First-principles data

crystal	space group	method	remark	result
amorphous La0.53Al0.29Sr0.18O1.41	-	r2SCAN+rVV10	a learned potential made the glass	harmonic specific heat at 100 K 0.195 kJ/(kg K); harmonic specific heat at 150 K 0.274 kJ/(kg K); harmonic specific heat at 200 K 0.330 kJ/(kg K); harmonic specific heat at 250 K 0.370 kJ/(kg K); harmonic specific heat at 300 K 0.399 kJ/(kg K); harmonic specific heat at 400 K 0.436 kJ/(kg K)
Cu3Mn3O8	P43212	r2SCAN+U	-	formation energy from the elements -1.45 eV per atom